MgGe3Se6 [R3] was studied in r²SCAN+rVV10, where its cell volume per atom equals 24 A^3/atom.
Rb$_2$Cu$_2$PdBr$_6$ [C2/m, No. 12] was studied in r²SCAN+rVV10, where its Cu–Br nearest-neighbor distance equals 2.33 Å, its Pd–Br nearest-neighbor distance equals 2.46 Å and its Rb–Br nearest-neighbor distance equals 3.41 Å.
V$_4$Mn$_3$Rh [P4/mmm, No. 123] was studied in r²SCAN, where its electric field gradient V$_{zz}$ at V equals -0.39 ×10²¹ V/m², its EFG asymmetry parameter η at the V site equals 0.17, its size of the V NMR quadrupolar coupling C$_Q$ equals 0.492 MHz, its highest nuclear quadrupole resonance frequency of vanadium equals 0.105 MHz, its electric field gradient V$_{zz}$ at Rh equals 3.87 ×10²¹ V/m² and its EFG asymmetry parameter η at the Rh site equals 0.00.
Within r²SCAN+rVV10 with HSE06 band edges, O$_{\mathrm{S}}$ in NaCl-type strontium sulfide is found to have a free-to-bound emission linewidth at 300 K (electron capture in charge state +1) of 0.51 eV.
Within r²SCAN, bismuth metasilicate [Pnma, No. 62] is found to have a theoretical E$_g$^dir (with SOC) of 3.22 eV.
Within r²SCAN, the (111) surface of Fe2AlO4 spinel [Fd-3m] (ending in half a plane of Fe over 4 O) is found to have a scalar surface stress ½ Tr f (positive if tensile) of -3.3 N/m.
Within r²SCAN, Bi2MgTiO6 [P1] is found to have a theoretical E$_g$ of 2.7 eV.
monoclinic Sn3SSeTe [Cm] was studied in optB88-vdW, where its cell volume per atom equals 30 A^3/atom.